compound, space group, system, functional, surface energy γ [J/m^2]
(001) Y2PdGa surface, "P21/m, no. 11", "outermost layer Y, subsurface Ga", r²SCAN, 1.26
(100) cubic perovskite CsMgF3 surface, -, -, r²SCAN, 0.39